{"formula": "amorphous Hf54Si33Al13 oxide", "xc": "r²SCAN with HSE06's shift", "remark": "a learned potential made the glass", "computed Tauc gap [eV]": 5.956, "refractive index at 633 nm": 1.798}
{"formula": "S₀.₇As₀.₃ glass", "xc": "r²SCAN with HSE06's shift", "remark": "a learned potential made the glass; this method failed a lab check: Tauc gap, between like materials", "computed Tauc gap [eV]": 2.206}
{"formula": "Si₀.₆₅Y₀.₂₄Al₀.₁₁O₁.₈₂₅ glass", "xc": "r²SCAN with HSE06's shift", "remark": "a learned potential made the glass", "computed Tauc gap [eV]": 6.56, "refractive index at 633 nm": 1.615}
{"formula": "La₀.₇₃Sr₀.₂₇O₁.₃₆₅ glass", "xc": "r²SCAN with HSE06's shift", "remark": "a learned potential made the glass", "computed Tauc gap [eV]": 4.592, "refractive index at 633 nm": 2.014}
{"formula": "Si₀.₉₄Mg₀.₀₆OxNy glass (N/(N+O) = 0.73)", "xc": "r²SCAN with HSE06's shift", "remark": "a learned potential made the glass", "computed Tauc gap [eV]": 4.772, "refractive index at 633 nm": 1.885}
{"formula": "amorphous Ta59Si31Sr10 oxide", "xc": "r²SCAN with HSE06's shift", "remark": "a learned potential made the glass", "computed Tauc gap [eV]": 4.785, "refractive index at 633 nm": 1.866}
{"formula": "As₂₁Ge₃₀Se₄₉ glass", "xc": "r²SCAN with HSE06's shift", "remark": "a learned potential made the glass; this method failed a lab check: Tauc gap, between like materials", "computed Tauc gap [eV]": 1.215}
{"formula": "Si₀.₆₁B₀.₂Ge₀.₁₉O₁.₉ glass", "xc": "r²SCAN with HSE06's shift", "remark": "a learned potential made the glass", "computed Tauc gap [eV]": 6.208, "refractive index at 633 nm": 1.492}
{"formula": "Hf₀.₅₅Y₀.₄₅O₁.₇₇₅ glass", "xc": "r²SCAN with HSE06's shift", "remark": "a learned potential made the glass", "computed Tauc gap [eV]": 5.464, "refractive index at 633 nm": 2.052}
{"formula": "Ge₉Se₁₉Si₁₂Te₆₀ glass", "xc": "r²SCAN with HSE06's shift", "remark": "a learned potential made the glass; this method failed a lab check: Tauc gap, between like materials", "computed Tauc gap [eV]": 0.790}
{"formula": "Ta₀.₅₅La₀.₂₅Ti₀.₂O₂.₁₅ glass", "xc": "r²SCAN with HSE06's shift", "remark": "a learned potential made the glass", "computed Tauc gap [eV]": 4.479, "refractive index at 633 nm": 2.124}
{"formula": "Si₀.₃₅B₀.₃₄Al₀.₃₁OxNy glass (N/(N+O) = 0.33)", "xc": "r²SCAN with HSE06's shift", "remark": "a learned potential made the glass", "computed Tauc gap [eV]": 5.372, "refractive index at 633 nm": 1.715}
{"formula": "Al₀.₆₉B₀.₂₃Si₀.₀₈O₁.₅₄ glass", "xc": "r²SCAN with HSE06's shift", "remark": "a learned potential made the glass", "computed Tauc gap [eV]": 6.124, "refractive index at 633 nm": 1.621}
{"formula": "Si₀.₃Te₀.₇O₂ glass", "xc": "r²SCAN with HSE06's shift", "remark": "a learned potential made the glass", "computed Tauc gap [eV]": 3.686, "refractive index at 633 nm": 1.999}
{"formula": "Hf₀.₈₆Zr₀.₁₄OxNy glass (N/(N+O) = 0.2)", "xc": "r²SCAN with HSE06's shift", "remark": "a learned potential made the glass", "computed Tauc gap [eV]": 3.681, "refractive index at 633 nm": 2.267}
{"formula": "Ge₅Sb₃₉Se₅₆ glass", "xc": "r²SCAN with HSE06's shift", "remark": "a learned potential made the glass; this method failed a lab check: Tauc gap, between like materials", "computed Tauc gap [eV]": 1.161}
{"formula": "Y₀.₇₆Al₀.₁₆Si₀.₀₈O₁.₅₄ glass", "xc": "r²SCAN with HSE06's shift", "remark": "a learned potential made the glass", "computed Tauc gap [eV]": 5.420, "refractive index at 633 nm": 1.902}
{"formula": "In₀.₇Sn₀.₁₈W₀.₁₂O₁.₇₇ glass", "xc": "r²SCAN with HSE06's shift", "remark": "a learned potential made the glass", "computed Tauc gap [eV]": 2.978, "refractive index at 633 nm": 2.146}
{"formula": "Ta₀.₆₄Si₀.₁₉Te₀.₁₇O₂.₃₂ glass", "xc": "r²SCAN with HSE06's shift", "remark": "a learned potential made the glass", "computed Tauc gap [eV]": 4.456, "refractive index at 633 nm": 1.962}
{"formula": "Si₀.₆₂B₀.₂₆Li₀.₁₂O₁.₆₉ glass", "xc": "r²SCAN with HSE06's shift", "remark": "a learned potential made the glass", "computed Tauc gap [eV]": 7.61, "refractive index at 633 nm": 1.512}
{"formula": "amorphous Ta56Ti29Ba15 oxide", "xc": "r²SCAN with HSE06's shift", "remark": "a learned potential made the glass", "computed Tauc gap [eV]": 4.456, "refractive index at 633 nm": 2.104}
{"formula": "Se₈₇Si₁₃ glass", "xc": "r²SCAN with HSE06's shift", "remark": "a learned potential made the glass; this method failed a lab check: Tauc gap, between like materials", "computed Tauc gap [eV]": 1.569}
{"formula": "amorphous Pb50Ti44Te6 oxide", "xc": "r²SCAN with HSE06's shift", "remark": "a learned potential made the glass", "computed Tauc gap [eV]": 3.36, "refractive index at 633 nm": 2.370}
{"formula": "Bi₀.₆₁Nb₀.₃₉O₁.₈₉ glass", "xc": "r²SCAN with HSE06's shift", "remark": "a learned potential made the glass", "computed Tauc gap [eV]": 3.688, "refractive index at 633 nm": 2.183}